Simulation summary

* Hg2Ge2TeSe [P21/m]: PBEsol mean Te-site bond distance (CN = 4) 2.880 Å